DFT results

At the perturbation theory (r²SCAN) level, ZrNF [No. 14] shows an electronic permittivity, as AMSET was given it of 5.6.

According to r²SCAN+rVV10, RbTcO$_2$F$_4$ [No. 113] has a distance to the next valence band of 0.00 eV.

According to r2SCAN, RaSb$_2$O$_6$ [No. 63] has a formation energy of -1.99 eV/atom.

At the HSE06+D3 level, ordered Ga$_{0.875}$Al$_{0.125}$Te$_{0.125}$Se$_{0.875}$ [No. 156] (under 2 GPa) shows a volume of 24.1 Å³/atom.

According to r²SCAN+rVV10, 2L-SnI$_2$ (remark: this method failed a lab check: normal stiffness) has a normal stiffness of 29.7 GPa/nm.

According to r2SCAN, RuRh$_2$Pt$_3$ intermetallic [No. 11] has a mean Bader charge (Ru) of 0.42 e, a mean Bader charge (Rh) of 0.14 e and a mean Bader charge (Pt) of -0.23 e.

According to r2SCAN, Ca$_2$CuAlO$_5$ (calcium copper aluminum oxide) [No. 46] has a volume of 11.6 Å³/atom.

At the HSE06+SOC level, electrons in CrGa4 [Im-3m] shows a Seebeck coefficient at 300 K (doping 1e+18 per cm³) of 22 μV/K, a Seebeck coefficient at 300 K (doping 1e+19 per cm³) of 21 μV/K, a Seebeck coefficient at 300 K (doping 1e+20 per cm³) of 13 μV/K and a Seebeck coefficient at 300 K (doping 1e+21 per cm³) of -17 μV/K.

At the r2SCAN level, CoNiCuGe$_2$ (cobalt nickel copper germanide) [No. 51] shows a bulk modulus of 156 GPa.

At the r2SCAN level, AgCrTiS$_4$ (silver chromium titanium sulfide) [No. 24] shows a field gradient Vzz (Ti) of -1.72 ×10²¹ V/m², a field gradient's asymmetry (Ti) of 0.18, a quadrupole coupling size (Ti) of 10.3 MHz and a highest NQR line (Ti) of 2.19 MHz.

At the r²SCAN+rVV10 level, La6Co2Rh [P-31m] shows a field gradient's asymmetry (Rh) of 0.00.

According to r²SCAN+DMFT at 600 K with a fixed double counting, paramagnetic, Fe3RhAl4 [I4/mmm] (double counting: fixed, bands: r2scan, kelvin: 600) has a paramagnet's gap by DMFT of 0.0 eV, a paramagnet's largest lasting local moment along one axis by DMFT of 0.70 μB and a largest instantaneous local moment along one axis by DMFT of 1.74 μB.